Computed values

| Crystal | Space group | Method | Result |
|---|---|---|---|
| La5Pt2Bi3Sb2 | P-3m1 | r2SCAN+D4 | cell volume V 368.6 Å³; number of atoms in the cell 12; volume per atom 30.72 Å³ |
| KBiGe2O6 | I-42m, #121 | LDA+U | cell volume V 212.4 Å³; number of atoms in the cell 20 |
| NbTiO4 | Cmmm, #65 | DFT-PBE | cell volume V (Z = 2) 135.9 Å³ |
| Y2Cu2TeS3 | Cm | DFT-PBEsol | cell volume V 337.5 Å³; number of formula units Z 2; volume per atom 21.09 Å³ |
| ScAlC | Cmcm, #63 | DFT-r2SCAN | cell volume V (Z = 4) 182.2 Å³; volume per atom 15.18 Å³ |
| ReN3 | Pmmn, #59 | DFT-r2SCAN | cell volume V (8 atoms) 85.44 Å³; volume per atom 10.68 Å³ |
| MgCuAs | Pmmn, #59 | DFT-r2SCAN | cell volume V (Z = 8) 413.8 Å³ |
| RbSnICl2 | Pnma, #62 | r2SCAN+rVV10 | cell volume V (20 atoms) 720.0 Å³ |